ordered Hf0.5Zr0.5O2 (Pc, monoclinic), pair made of a Mg substitutional on Hf and a W substitutional on Hf (Mg_Hf–W_Hf), ordered alloy by HSE (remark: some electrons of Mg_Hf–W_Hf(-5) may be the host's own; Mg_Hf–W_Hf(-5) may not be converged; some electrons of W_Hf(-3) may be the host's own) -> E_b (positive = bound) for Mg_Hf^{-2} + W_Hf^{-3} -> (Mg_Hf-W_Hf)^{-5} -0.67 eV
monoclinic zirconium oxide (P21/c, monoclinic), pair made of a F substitutional on O and an O vacancy defect (F_O–Vac_O) by PBE0 -> E_b (positive = bound) for F_O^{+1} + Vac_O^{+2} -> (F_O-Vac_O)^{+3} -0.30 eV, E_b (positive = bound) for F_O^{+1} + Vac_O^{+1} -> (F_O-Vac_O)^{+2} -0.20 eV, E_b (positive = bound) for F_O^{+1} + Vac_O^{0} -> (F_O-Vac_O)^{+1} 0.02 eV, E_b (positive = bound) for F_O^{+1} + Vac_O^{-1} -> (F_O-Vac_O)^{0} 0.30 eV, E_b (positive = bound) for F_O^{0} + Vac_O^{-1} -> (F_O-Vac_O)^{-1} 0.33 eV
alpha-aluminium oxide (R-3c, rhombohedral), pair made of a C substitutional on O and the Cu interstitial (C_O–Cu_i) by HSE (remark: C_O–Cu_i(+4) may not be converged; a level of C_O–Cu_i may be missing) -> E_b (positive = bound) for C_O^{+2} + Cu_i^{+2} -> (C_O-Cu_i)^{+4} 0.28 eV
hafnium dioxide (Pca21, orthorhombic), pair made of the H interstitial and the O self-interstitial (H_i–O_i) by HSE -> E_b (positive = bound) for H_i^{+1} + O_i^{0} -> (H_i-O_i)^{+1} 0.07 eV, E_b (positive = bound) for H_i^{+1} + O_i^{-2} -> (H_i-O_i)^{-1} 0.83 eV, E_b (positive = bound) for H_i^{-1} + O_i^{-2} -> (H_i-O_i)^{-3} 0.38 eV
4H-SiC (P63mc), P on C's site next to P on Si's site by HSE -> E_b (positive = bound) for Fermi level at the valence band maximum -0.41 eV, E_b (positive = bound) for Fermi level in the middle of the gap -0.41 eV, E_b (positive = bound) for Fermi level at the conduction band minimum 0.94 eV, E_b (positive = bound) for neutral defects 0.94 eV
zinc blende indium(III) phosphide, pair made of a S substitutional on P and a Zn substitutional on In (S_P–Zn_In) by HSE -> E_b (positive = bound) for S_P^{+1} + Zn_In^{-1} -> (S_P-Zn_In)^{0} 0.45 eV
zinc blende gallium(III) arsenide, pair made of a Cu substitutional on Ga and a Se substitutional on As (Cu_Ga–Se_As) by HSE -> E_b (positive = bound) for Cu_Ga^{-1} + Se_As^{+1} -> (Cu_Ga-Se_As)^{0} 0.64 eV, E_b (positive = bound) for Cu_Ga^{-2} + Se_As^{+1} -> (Cu_Ga-Se_As)^{-1} 0.90 eV
CuAu-type In0.5Ga0.5As, pair made of a Zn substitutional on Ga and the H interstitial (Zn_Ga–H_i), ordered alloy by HSE -> E_b (positive = bound) for Fermi level at the valence band maximum 0.68 eV, E_b (positive = bound) for Fermi level in the middle of the gap 0.68 eV, E_b (positive = bound) for Fermi level at the conduction band minimum 0.68 eV, E_b (positive = bound) for neutral defects 1.31 eV
zinc-blende SiGe (F-43m), B on Ge's site next to interstitial F, an ordered alloy by HSE (remark: B_Ge–F_i can rearrange into a lower defect; F_i can rearrange into a lower defect) -> E_b (positive = bound) for B_Ge^{-1} + F_i^{-1} -> (B_Ge-F_i)^{-2} -0.29 eV
beta-gallia (C2/m, monoclinic), pair made of a Li substitutional on Ga and the Li interstitial (Li_Ga–Li_i) by HSE (remark: the host may rearrange around Li_Ga–Li_i(+2)) -> E_b (positive = bound) for Li_Ga^{+1} + Li_i^{+1} -> (Li_Ga-Li_i)^{+2} 0.42 eV
h-boron nitride (P63/mmc, hexagonal), pair made of a B antisite on the N site and a C substitutional on N (B_N–C_N) by PBE0 (remark: B_N–C_N(-3) may not be converged) -> E_b (positive = bound) for B_N^{-2} + C_N^{-1} -> (B_N-C_N)^{-3} -1.83 eV
zirconium orthosilicate (I41/amd, tetragonal), pair made of a Si vacancy defect and the H interstitial (Vac_Si–H_i) by HSE (remark: the host may rearrange around v_Si–H_i(+1); v_Si(0) can rearrange into a lower defect; the host may rearrange around v_Si(0); v_Si can rearrange into a lower defect) -> E_b (positive = bound) for Fermi level at the valence band maximum 2.17 eV
beta-Si3N4 (P63/m), Ti on Si's site next to interstitial H by PBE0 -> E_b (positive = bound) for Ti_Si^{0} + H_i^{+1} -> (Ti_Si-H_i)^{+1} 0.06 eV, E_b (positive = bound) for Ti_Si^{-1} + H_i^{+1} -> (Ti_Si-H_i)^{0} 0.90 eV, E_b (positive = bound) for Ti_Si^{0} + H_i^{-1} -> (Ti_Si-H_i)^{-1} 0.96 eV, E_b (positive = bound) for Ti_Si^{-1} + H_i^{-1} -> (Ti_Si-H_i)^{-2} -0.02 eV
hexagonal gallium(III) nitride, pair made of an O substitutional on N and a Sn substitutional on Ga (O_N–Sn_Ga) by HSE -> E_b (positive = bound) for Fermi level at the valence band maximum -0.73 eV, E_b (positive = bound) for Fermi level in the middle of the gap -0.73 eV, E_b (positive = bound) for Fermi level at the conduction band minimum 0.77 eV, E_b (positive = bound) for neutral defects 0.77 eV
HfSiO4 (I41/amd), Y on Hf's site next to Y on Hf's site by HSE -> E_b (positive = bound) for Y_Hf^{0} + Y_Hf^{0} -> (Y_Hf-Y_Hf)^{0} 0.34 eV, E_b (positive = bound) for Y_Hf^{-1} + Y_Hf^{0} -> (Y_Hf-Y_Hf)^{-1} 0.13 eV, E_b (positive = bound) for Y_Hf^{-1} + Y_Hf^{-1} -> (Y_Hf-Y_Hf)^{-2} -0.35 eV
hexagonal lanthanum(III) oxide (P-3m1, trigonal), pair made of an Y substitutional on La and a La vacancy defect (Y_La–Vac_La) by PBE0 (remark: the host may rearrange around Y_La–v_La(-1); the host may rearrange around v_La(-1)) -> E_b (positive = bound) for Y_La^{0} + Vac_La^{-1} -> (Y_La-Vac_La)^{-1} 0.40 eV